crystal, symmetry, method, electron density-of-states effective mass [m_0], valence-band DOS effective mass [m_0], smallest splitting between the lowest and next conduction bands near the conduction band minimum [eV], lightest principal electron mass [m_0], electron effective mass in the heaviest direction [m_0], absolute CBM offset between spin channels [eV]
Ca₂Al₂O₅ (C2A), "Ima2, No. 46", r2SCAN+rVV10, 0.49, 3.09, 1.71, 0.48, 0.53, 0.00
TlGa(SO4)2F2, P21/c, r2SCAN+rVV10, 1.07, 3.24, 0.44, 1.03, 1.23, 0.00